Calculated properties

compound  space group  system  method  remark  result
Pt<sub>3</sub>AgP  C2/m  -  r2SCAN meta-GGA  -  DOS at E<sub>F</sub> 0.32 per eV per atom
amorphous Si-K-O (cation ratio Si:K = 76:24)  -  -  r2SCAN with HSE06's shift  a learned potential made the glass  calculated Tauc band gap 6.438 eV; RI at 633 nm 1.465
cubic Cu<sub>2</sub>O(SeO<sub>3</sub>)  -  -  r2SCAN meta-GGA  -  upper limit of the phonon spectrum 800 1/cm; zone-center wavenumber ν<sub>LO</sub> of the highest longitudinal mode 800 1/cm; mean phonon frequency 339 1/cm; Debye temp. (from avg. phonon frequency) 651 K; largest frequency gap in the phonon band structure 96 1/cm; ZPVE 63.1 meV atom⁻¹
Li<sub>5</sub>MnOF<sub>5</sub>  P-6m2  -  r2SCAN+U  -  formation energy relative to the convex hull 65 meV atom⁻¹; calculated density 2.69 g/cc
Sr<sub>3</sub>Pt<sub>4</sub>Ge<sub>2</sub>  C2/m  substitutional La impurity at the Sr site (La<sub>Sr</sub>) (12-fold site), site fraction 1/9  r2SCAN meta-GGA  -  lattice constant a 11.46 angstrom; cell length b 4.309 angstrom; c 9.196 angstrom; average nearest-neighbor distance at the 12-coordinate dopant site 3.355 angstrom; relative change in mean atomic volume -0.580 %
Sn<sub>3</sub>Ge<sub>12</sub>Pb  P3m1  +0.5% [11-20] uniaxial strain  optPBE-vdW  -  atomic volume 27.6 Å³/atom
Fr<sub>2</sub>AgBi  Cmcm  -  r2SCAN+rVV10  -  formation energy relative to the convex hull 0.0 meV atom⁻¹; calculated density 7.14 g/cc; DFT+SOC formation energy -0.375 eV/atom
HfMnZn<sub>11</sub>  C2/m  -  r2SCAN meta-GGA  -  principal component of the electric field gradient at the hafnium site -11.5 ×10²¹ V/m²; quadrupole asymmetry parameter for hafnium 0.14; magnitude of e²qQ/h at the Hf site 939 MHz; highest Hf NQR frequency 201 MHz; principal component of the electric field gradient at the manganese site 2.52 ×10²¹ V/m²; quadrupole asymmetry parameter for manganese 0.80
CuCd<sub>2</sub>TeO<sub>6</sub>  C2/m  -  r2SCAN meta-GGA  -  formation energy relative to the convex hull 26 meV atom⁻¹; cohesive energy (E<sub>coh</sub>) 3.68 eV/atom; calculated density 7.07 g/cc; DFT+SOC formation energy -1.135 eV/atom
KSb<sub>4</sub>F<sub>13</sub>  I4/m  positive charge carriers (holes)  r2SCAN+SOC  The holes are so heavy that they may hop rather than move in bands, which the calculation assumes  thermopower at 300 K for a doping level of 1e+18 cm⁻³ 724 μV/K; thermopower at 300 K for a doping level of 1e+19 cm⁻³ 526 μV/K; thermopower at 300 K for a doping level of 1e+20 cm⁻³ 328 μV/K; thermopower at 300 K for a doping level of 1e+21 cm⁻³ 134 μV/K
ordered Cd<sub>0.5</sub>Zn<sub>0.5</sub>Te<sub>0.25</sub>Se<sub>0.75</sub>  C2  -  r2SCAN+rVV10  -  upper limit of the phonon spectrum 233 1/cm; zone-center wavenumber ν<sub>LO</sub> of the highest longitudinal mode 233 1/cm; mean phonon frequency 133 1/cm; Debye temp. (from avg. phonon frequency) 254 K; largest frequency gap in the phonon band structure 0 1/cm; ZPVE 24.6 meV atom⁻¹
SnO(001) (P4/nmm)/GeSe(001) (Pnma) interface  -  -  r2SCAN+rVV10 with HSE06 band edges  -  valence band step from the substrate to the film 0.289 eV; conduction band step from the substrate to the film -0.801 eV